compound, space group, method, result
Ru₄ZrHf₅, P4/mmm, DFT (r2SCAN), interband ε_2 averaged over 800–2500 nm 36
Ta₂Na₂SeS₃, P3m1, DFT (r2SCAN), average Bader volume per Na atom 8.8 Å3; average Bader volume per Ta atom 14.1 Å3; average Bader volume per Se atom 26.8 Å3; average Bader volume per S atom 24.5 Å3
PdRu₇, Im3̄m, DFT (PBEsol), lowest zone-center optical phonon frequency (negative if imaginary) -265.9 cm⁻¹
YAgUS4, Imma, r2SCAN+rVV10, silver electric field gradient (V_zz) -1.13 ×10²¹ V/m²; EFG asymmetry parameter η at the Ag site 0.87; yttrium electric field gradient (V_zz) 1.60 ×10²¹ V/m²; EFG asymmetry parameter η at the Y site 0.49